First-principles data

formula  space group  system  functional  remark  result
YZr3  P63/mmc, #194  -  r²SCAN  -  theoretical band gap 0.00 eV
SnPS3  R-3  -  r2SCAN+rVV10  -  theoretical lowest direct bandgap 1.939 eV
BaPt2Se3  P41212, #92  -  r2SCAN+rVV10 shifted to the HSE06 gap  -  RI at 589 nm (polarization ⊥ c) 3.04; nc(589 nm) 3.72
RbKN2F  C2/m, #12  -  optPBE-vdW  -  average volume per atom 20.6 Å³/atom
Rb4CaF6  R-3c, #167  -  r²SCAN  -  E above hull 18 meV atom⁻¹; cohesive energy of the solid 4.18 eV/atom; theoretical density 3.69 g/cc
XeF4(10-2) (P21/c) covered by HfTe3(001) (P21/m)  -  -  r2SCAN+rVV10  -  shortest interatomic distance across the interface 3.33 Å; interface dipole potential step ΔV -0.63 eV
Pu2Rh3Al  R-3m, #166  -  r²SCAN  -  average Bader volume of Pu 19.2 Å³; average Bader volume of Rh 20.4 Å³; average Bader volume of Al 6.8 Å³
Zn3GaAlO6  R3m, #160  -  HSE06  -  theoretical band gap 3.08 eV
CsKMgSe2  I-4m2, #119  -  PBEsol  -  orientationally averaged effective hole mass (harmonic average) 1.659 m0; polycrystalline shear modulus in the Voigt-Reuss-Hill approximation 4.96 GPa; E_Hill 13.45 GPa; elastic tensor component C11 28.87 GPa; elastic tensor component C12 17.75 GPa
ordered In0.25Al0.75Sb  P-43m, #215  In-site Ce (Ce_In)  r2SCAN+rVV10 with HSE06 band edges  -  number of unpaired spins in charge state 0 1
SrCaB5O9Cl·H2O  P1  -  r²SCAN  signs depend on the cell's orientation  electro-optic tensor element r52 -0.26 pm/V; electro-optic tensor element r61 0.23 pm/V; electro-optic tensor element r63 -0.16 pm/V; electro-optic tensor element r43 -0.09 pm/V; electro-optic tensor element r11 -0.06 pm/V; electro-optic tensor element r22 -0.04 pm/V
ScZr3N  Pm-3m  -  r²SCAN  -  average Bader charge of Sc 1.17 e; average Bader charge of Zr 0.34 e; average Bader charge of N -2.19 e
TiTaMn6  Fm-3m, #225  -  r²SCAN  -  formation energy per atom 0.01 eV/atom
LaThSbSiO4  Pbcm  -  r²SCAN  -  bulk modulus B0 117 GPa
PtHg  P4/mmm, #123  -  r²SCAN  -  DOS at EF 0.24 per eV per atom
Ca2CuZn  Amm2  -  r²SCAN  -  unscreened Drude plasma energy 4.87 eV; unscreened plasma energy (minimum over polarisation directions) 3.66 eV; first (lowest) plasmon energy 10.55 eV; localized surface plasmon resonance quality factor −ε1/ε2 at 633 nm 1.1; solar-weighted absorptance of an optically thick sample 27 %; light transmittance τv of a 10 nm layer 44 %
InSbS3  Cmc21, #36  -  rVV10  -  theoretical band gap 0.64 eV
Rh2ZnGa  Fm-3m, #225  -  r²SCAN  -  gallium 4p occupation number per atom 2.3; occupied Ga 4p band center relative to the Fermi level -4.00 eV
Eu3Pd2Sn2  Pbcm, #57  -  r²SCAN  -  average Bader charge of Eu 1.24 e; average Bader charge of Pd -1.03 e; average Bader charge of Sn -0.84 e
U2Co3Si  P63/mmc, #194  -  HSE06  -  theoretical band gap 0.00 eV
WS2(0001) (P63/mmc)/SnSe2(0001) (P-3m1)  -  -  r2SCAN+rVV10 with HSE06 band edges  -  valence band offset of WS2 with respect to SnSe2 0.58 eV; conduction band offset of WS2 with respect to SnSe2 0.82 eV
Zn2(SeO4)(TeO3)  P21  -  r²SCAN  -  Fröhlich α (electrons) 4.14; Eb (electron polaron) 187 meV; polaronic electron mass 3.6 m0; mean energy of the longitudinal polar phonons 42 meV
K3TaS4  Pnma, #62  -  r2SCAN+rVV10  -  average frequency weighted by the K partial VDOS 107 cm⁻¹; average frequency weighted by the Ta partial VDOS 150 cm⁻¹; average frequency weighted by the S partial VDOS 219 cm⁻¹
ordered In0.5Al0.5Sb  P-4m2, #115  Sb-site O (O_Sb), defect formation energy minimized over growth conditions  r2SCAN+rVV10 with HSE06 band edges  -  defect formation energy with EF halfway between the VBM and CBM 2.72 eV
MoRh2B4  Immm, #71  -  r²SCAN  -  formation energy per atom -0.38 eV/atom
SmNiB4  I4/mmm, #139  -  r²SCAN  -  CIELAB lightness L* 74; colour parameter a* 1; b* 7; colour coordinate C* (CIELAB) 7
MgCd2ZnS4  P3m1, #156  -  r²SCAN  -  theoretical lowest direct bandgap 2.035 eV
CdPaPuO6  P42nm, #102  -  r2SCAN+U  -  formation energy per atom -2.98 eV/atom
ScCu5Ga7  Imm2  -  r²SCAN  -  free-carrier plasma frequency 4.93 eV; vF,rms 7.28 ×10⁵ m/s; ρλ 15.8 ×10⁻¹⁶ Ω m²; smallest intraband plasma frequency 4.74 eV; plasma frequency along the direction where it is highest 5.12 eV; best-axis ρλ 14.7 ×10⁻¹⁶ Ω m²
La2Rh3PtGe4  P-4m2, #115  -  r²SCAN  -  shear modulus of elasticity 40.4 GPa; Young's modulus 111 GPa; Poisson's ratio 0.37; theoretical density 9.49 g/cc; B 140 GPa; universal anisotropic index 1.5
La2Pd2Zn  C2/m, #12  -  PBEsol  -  lattice parameter along the a axis 7.259 Å; b lattice parameter 8.561 Å; unit-cell edge length c 4.530 Å; theoretical density 8.385 g/cc; mean NN distance 2.802 Å; average distance between Pd and its 10 nearest neighbours 2.959 Å
Ta2O3(TeO3)2  P21/c  -  the Bethe-Salpeter equation (on r2SCAN's bands)  -  BSE-calculated electron–hole binding energy of the lowest-lying spin-singlet exciton 0.686 eV; ΔEST 122.7 meV; oscillator strength of the first bright exciton along its strongest polarization direction 0.6 per nm³; total oscillator strength of the first bright excitonic transition 0.20 per nm³; energy of the first non-dark singlet exciton relative to the lowest singlet 44 meV; splitting between the lowest singlet and the lowest bright exciton 103 meV